First-principles data

In₂(CN₂)₃ [P6₃/mcm] was studied in r²SCAN, where its shear modulus equals 16 GPa and its Young's modulus equals 44 GPa.
Within r2SCAN+rVV10, NiPSe4 [C2/m] is found to have a field gradient Vzz (Ni) of 2.31 ×10²¹ V/m², a field gradient's asymmetry (Ni) of 0.74, a quadrupole coupling size (Ni) of 9.05 MHz, a highest NQR line (Ni) of 4.92 MHz, a field gradient Vzz (P) of -1.74 ×10²¹ V/m² and a field gradient's asymmetry (P) of 0.53.
RbAgPuSe3 [Cmcm] was studied in r2SCAN+rVV10, where its electrons per atom (filled shells, Rb 4p) equals 6.0, its band centre from the valence band top (filled shells, Rb 4p) equals -10.72 eV, its electrons per atom (filled shells, Ag 4d) equals 9.7, its band centre from the valence band top (filled shells, Ag 4d) equals -3.97 eV, its electrons per atom (filled shells, Pu 6d) equals 2.4 and its electrons per atom (filled shells, Pu 5f) equals 5.1.
Within r²SCAN, VCrSi₄ [C2/m] is found to have a resistivity times mean free path along worst axis of 28.5 ×10⁻¹⁶ Ω m².
CuGaCl4 [Pna21] was studied in r²SCAN, where its spontaneous polarisation equals 32.4 μC/cm², its switching barrier upper bound equals 96.5 meV/atom, its polar well depth upper bound equals 96.5 meV/atom, its ideal switching field upper bound equals 32.9 MV/cm and its non-polar reference's energy above the crystal equals 96.5 meV/atom.
V₂WRh [P4/mmm] was studied in GGA-PBEsol (remark: without LO-TO splitting), where its highest zone-center phonon frequency equals 291 cm-1.
MgCd3Te4 [I-42m] was studied in r2SCAN+rVV10, where its elastic constant (C11) equals 52.0 GPa, its elastic constant (C12) equals 36.3 GPa, its elastic constant (C13) equals 36.2 GPa, its elastic constant (C33) equals 52.0 GPa, its elastic constant (C44) equals 19.1 GPa and its elastic constant (C66) equals 19.1 GPa.
Within a dielectric-dependent hybrid + SOC, the Ba₀.₅Pb₀.₅Hf₀.₂₅Sn₀.₇₅O₃–LaScO₃ heterointerface on a (001) Ba₀.₅Pb₀.₅Hf₀.₂₅Sn₀.₇₅O₃ substrate is found to have a hole barrier from the first layer into the second of 0.0189 eV, a calculated first layer's gap of 4.25 eV and a calculated second layer's gap of 6.08 eV.
Within PBEsol, from the optical spectrum, Ti₂SbP [P6₃/mmc] (wavelength: 555, thickness: 200) is found to have a plasma energy of the free electrons of 2.31 eV.
cubic CdMn₇O₁₂ was studied in r2SCAN+U, where its field gradient Vzz (Cd) equals 0.00 ×10²¹ V/m², its field gradient Vzz (O) equals -7.22 ×10²¹ V/m², its field gradient's asymmetry (O) equals 0.61, its quadrupole coupling size (O) equals 4.47 MHz and its highest NQR line (O) equals 1.26 MHz.
Within HSE, carbon in an interstitial position (Cᵢ) in LaAlO₃ glass (mean over sites) (remark: this method failed its lab check; a learned potential made the glass; often metastable) is found to have a transition level above valence band (+1/0) of 3.66 eV and a transition level below conduction band (+1/0) of 1.61 eV.
Within r²SCAN, C15 TmPt₂ (remark: 4f moments left out) is found to have a net magnetic moment of 0.0 μB/atom.
Ba₂HfNbO₆ [Fm3̄m] (+3% biaxial strain in the (111) plane) was studied in r²SCAN, where its density of states within about 0.2 eV of the Fermi level equals 0.259 states/eV per atom and its mean in-plane stress, positive in tension equals 8.952 GPa.
Within r²SCAN, CuZnGaSe3 [Cm] is found to have an electron Frohlich coupling of 0.182, an electron polaron binding of 5.3 meV, an electron polaron mass of 0.093 m_e, a hole Frohlich coupling of 0.452, a hole polaron binding of 13 meV and a mean longitudinal polar phonon of 29 meV.
Within r²SCAN, Nb₂V₃Mo [R3̄m] is found to have a mean Bader basin volume (Nb) of 16.7 Å³, a mean Bader basin volume (V) of 13.2 Å³ and a mean Bader basin volume (Mo) of 20.4 Å³.
V₂MnFe [P4/mmm] was studied in r2SCAN + SOC, where its magnetic anisotropy constant equals -0.010 MJ/m³, its magnetic anisotropy energy equals -0.0008 meV per magnetic atom and its spin magnetisation equals 0.21 T.